With PBE, we obtain for YOs₂Si₂ in I4/mmm a conventional cell volume (10 atoms) of 168.5 Å³.

Calculations on Li₂CdSiTe₄ in I4̄ with PBE+D4 yield a conventional cell volume of 477.2 Å³, a number of formula units Z of 2 and a volume per atom of 29.83 Å³.

Calculations on Ba₄MgIn in P4/mmm with PBEsol yield a conventional cell volume of 271.4 Å³ and a number of atoms in the cell of 6.

With r²SCAN, we obtain for TcAg₂Zn in P3̄1m a conventional cell volume (72 atoms) of 1123 Å³.

Calculations on ZnHgTe₂ in P4̄m2 with LDA yield a conventional cell volume of 120.6 Å³ and a number of formula units Z of 1.

With r²SCAN, we obtain for Ta₃Cu in Pm3̄n a conventional cell volume of 132.6 Å³, a number of atoms in the cell of 8 and a volume per atom of 16.58 Å³.

With r²SCAN, we obtain for LiAgI₂ in P4/mmm a conventional cell volume of 113.4 Å³ and a number of formula units Z of 1.

With PBEsol, we obtain for Tl2HSCl in P4mm a conventional cell volume (Z = 1) of 116.9 Å³ and a volume per atom of 23.39 Å³.